When the B interstitial (B_i) in ScSi3 (Cmcm) is calculated with DFT-r2SCAN (remark: with one Si atom pushed out of its site, with the framework broken), the binding energy of one added B atom is 0.19 eV.